1. Fe2MnGa (Fm-3m): r2SCAN+D4 (remark: in its own antiferromagnetic order) total spin moment 0.00 μB/formula unit